Crystal & Space group & Case & lab value & Method & Remark & Result \\
\hline
ordered Hg0.25Cd0.75S & P-43m & nitrogen replacing sulfur (NS) & - & r2SCAN+rVV10 with HSE06 band edges & further charges may be stable & triple donor level (+3/+2) above E_v 0.15 eV; triple donor level (+3/+2) below E_c 1.51 eV; transition level (+2/−1) above E_v 0.42 eV; transition level (+2/−1) below E_c 1.24 eV \\
Lu4O5 & C2 & - & - & r²SCAN & - & formation energy from the elements -3.51 eV atom⁻¹ \\
alpha-CsCl & - & - & band gap = 8.3 eV (CsCl type, mostly low-temperature values) & HSE06 & - & calculated bandgap energy 6.66 eV \\
ZrNi4Ru & F-43m & - & - & r²SCAN & metallic, and in good metals electrons carry most of the heat & Pugh ratio (K/G) 2.05; v_l 5.97 km s⁻¹; transverse wave speed c_T 3.25 km s⁻¹; average acoustic velocity 3.62 km s⁻¹; T_D 463 K; theoretical minimum κ_L 1.3 W/(m K) \\
LaCoNiP2 & I-4m2 & - & - & r2SCAN with spin–orbit coupling & - & net spin magnetization 0.25 T \\
Ni2HfSb & P63/mmc & - & - & PBEsol with spin–orbit coupling & - & superconducting gap Δ 0.055 meV; superconducting London penetration depth 73 nm; superconducting coherence length 810 nm; γ (with electron-phonon mass enhancement) 9.2 mJ/(K² mol of formula units); density of states at the Fermi level for both spins 0.69 per eV per atom; unscreened plasma frequency 3.2 eV \\
Ni2GeO4 & Fd-3m & lead replacing germanium (PbGe), 1/4 substitution & - & PBEsol & - & net μ_spin per cell 15.91 μB; maximum site-projected spin moment 1.539 μB \\
CrMnAl & I4mm & - & - & HISS & - & calculated bandgap energy 0.00 eV \\